- cubic TiAuIn in F-43m: PET-OMAD-S (machine-learned potential) unit cell volume 244.0 Å³, number of atoms in the cell 12, volume per atom 20.33 Å³